ordered Sn0.5Si0.125Ge0.375 [No. 156] was studied in r2SCAN meta-GGA, where its volume of the conventional unit cell (8 atoms) equals 226.7 Å³ and its volume per atom equals 28.34 Å³.

RuSi2 [Fm-3m] was studied in r2SCAN meta-GGA, where its conventional cell volume equals 178.8 Å³ and its number of atoms in the cell equals 12.

Within DFT-LDA, Ca8SnGeP2 [I4/mmm] is found to have a volume of the unit cell of 679.9 Å³ and a number of formula units Z of 2.

Within DFT (PBE), Mg3N2O8 [No. 14] is found to have a volume of the conventional unit cell (26 atoms) of 284.1 Å³.

Ni4PtZn5 [No. 123] was studied in r2SCAN meta-GGA, where its unit cell volume equals 121.1 Å³, its number of formula units Z equals 1 and its volume per atom equals 12.11 Å³.

Within r2SCAN+rVV10, Ag4Cd [I4/m] is found to have a unit cell volume of 174.4 Å³ and a number of formula units Z of 2.

Within rev-vdW-DF2, BaZnGaSi2 [No. 119] is found to have a volume of the conventional unit cell (Z = 2) of 215.0 Å³.

Within SevenNet-0 (machine-learned potential), ScFeGe [I4/mmm] (remark: doubtful: it relaxed to a cell whose proportions differ from the given one's by over 8%) is found to have a unit cell volume of 193.6 Å³ and a number of atoms in the cell of 12.

Within r2SCAN meta-GGA, CsCdSb [No. 186] is found to have a volume of the conventional unit cell (Z = 2) of 271.4 Å³.

Within r2SCAN meta-GGA, ZrNbRh6 [No. 194] is found to have a volume of the unit cell of 236.8 Å³ and a number of atoms in the cell of 16.

Within PET-OMAD-S (machine-learned potential), Y2WMoSi2C [No. 8] is found to have a volume of the conventional unit cell (14 atoms) of 239.8 Å³.

Within DFT (PBEsol), CsBaBr3 [No. 62] is found to have a unit cell volume (Z = 4) of 797.5 Å³.

RhTeBr [No. 12] was studied in r2SCAN+D3(BJ)-ATM, where its conventional cell volume (Z = 4) equals 304.7 Å³ and its volume per atom equals 25.39 Å³.

Sr2WMoO8 [I-4] was studied in r2SCAN meta-GGA, where its cell volume (24 atoms) equals 351.6 Å³ and its volume per atom equals 14.65 Å³.

Y3Sc3P2As3Sb [No. 8] was studied in PET-MAD-S 1.6 (machine-learned potential), where its volume of the conventional unit cell equals 549.2 Å³ and its number of formula units Z equals 2.

ordered AuCd0.5Zn0.5 [No. 123] was studied in DFT (PBEsol), where its cell volume (4 atoms) equals 67.01 Å³ and its volume per atom equals 16.75 Å³.

SrCaTe2 [No. 123] was studied in PET-MAD-S 1.6+D3(BJ) (machine-learned potential), where its unit cell volume equals 137.6 Å³ and its number of formula units Z equals 1.

rhombohedral La2CoMnO6 was studied in r2SCAN+U, where its volume of the conventional unit cell (hexagonal axes) equals 354.0 Å³ and its number of formula units Z equals 3.

Ba2P [No. 139] was studied in DFT-LDA, where its unit cell volume equals 387.7 Å³ and its number of formula units Z equals 4.

Within PET-MAD-S 1.6 (machine-learned potential), MgZrSb2 [R-3m] is found to have a conventional cell volume (hexagonal axes) of 312.9 Å³, a number of formula units Z of 3 and a volume per atom of 26.08 Å³.

Within r2SCAN+rVV10, Hf7Nb2C8As2 [No. 164] is found to have a volume of the conventional unit cell of 252.7 Å³, a number of formula units Z of 1 and a volume per atom of 13.30 Å³.

SrHf4N6 [No. 63] was studied in r2SCAN+rVV10, where its unit cell volume equals 569.8 Å³, its number of formula units Z equals 4 and its volume per atom equals 12.95 Å³.

NaMo3Te3 [No. 176] was studied in r2SCAN meta-GGA, where its conventional cell volume equals 352.2 Å³ and its number of atoms in the cell equals 14.

CrAu3 [No. 221] was studied in DFT (PBEsol), where its unit cell volume equals 66.10 Å³ and its number of atoms in the cell equals 4.

SiO2 [No. 15] was studied in CHGNet 0.3.0+D3(BJ) (machine-learned potential), where its volume of the conventional unit cell (Z = 8) equals 340.3 Å³.

Li2GeO3 [No. 36] was studied in DFT (PBEsol), where its volume of the unit cell equals 254.9 Å³, its number of formula units Z equals 4 and its volume per atom equals 10.62 Å³.

Within DFT (PBEsol), BaSrZrNbO6 [No. 216] is found to have a unit-cell volume of 551.8 Å³ and a number of formula units Z of 4.

WPt3 [No. 194] was studied in MACE-MPA-0 (machine-learned potential), where its unit cell volume equals 123.2 Å³, its number of formula units Z equals 2 and its volume per atom equals 15.40 Å³.

PdAlSn [No. 216] was studied in HSE06 hybrid DFT, where its cell volume V equals 233.2 Å³, its number of atoms in the cell equals 12 and its volume per atom equals 19.43 Å³.

Within CHGNet 0.3.0 (machine-learned potential), VGe3 [Pm-3n] is found to have a volume of the unit cell (8 atoms) of 131.6 Å³.

Ca2SnBiO6 [R3] was studied in MACE-MPA-0 (machine-learned potential), where its cell volume (hexagonal axes) equals 431.8 Å³ and its number of formula units Z equals 3.

Within r2SCAN+rVV10, TeS7Br2 [Pnma] is found to have a unit cell volume of 1118 Å³ and a number of formula units Z of 4.